Q: What does r2SCAN meta-GGA give for TiTaWRh (P4mm)?
A: The permittivity at 633 nm (ε1) is -8.9 and the permittivity at 633 nm (ε2) is 36.

Task: estimate the DFT (PBEsol) result for monoclinic LuSi$_{2}$Y (Pm).
Answer: transverse speed of sound in a polycrystal 3.291 km/s and elastic Debye temperature 397.5 K

Task: estimate the r2SCAN+U result for orthorhombic MgMn$_{2}$Ni$_{3}$O$_{8}$ (Imm2).
Answer: largest atomic moment 2.64 μB, magnetisation 0.00 T and lead of parallel spins over the best other order -43.9 meV per magnetic atom

Q: What does HSE06 hybrid DFT give for a Rh-for-Ge substitution (RhGe) in melt-quenched amorphous GeO (atomic ratio Ge:O = 33.3:66.7) (remark: this method missed its lab check; a learned potential made the glass; often inside a band)?
A: The standard deviation over sites of the vertical level above valence band (charge -1 to -2) is 0.13 eV.

Task: estimate the r2SCAN+U result for monoclinic BaCoO$_{8}$Te$_{2}$ (C2/m).
Answer: sizes of spin moments (with spin-orbit coupling, Co) 2.58 μB

Task: estimate the r2SCAN+rVV10 result for I-42d ZnCN2(110) on P-4m2 Ga2AsP(100) [zincblende (110)].
Answer: work of separation 0.544 J/m², shortest distance across 2.03 Å and interface dipole 0.231 eV

Q: What does r2SCAN+U give for monoclinic As$_{2}$CuO$_{7}$Pb (P2$_{1}$/c)?
A: The sizes of spin moments (with spin-orbit coupling, Cu) is 0.73 μB.

Task: estimate the r2SCAN meta-GGA result for monoclinic AgAuSe (C2/m).
Answer: density 9.22 g/cm³, energy above competing phases 7 meV/atom, cohesive energy 3.07 eV/atom and states at Fermi level 0.06 per eV per atom